{"formula": "luzonite-type In3GaAs4", "sg": "P-43m", "case": "Mg at the In position", "xc": "HSE06", "transition level ε(−1/0) measured from the VBM [eV]": 0.03, "transition level ε(−1/0) measured down from the CBM [eV]": 0.55}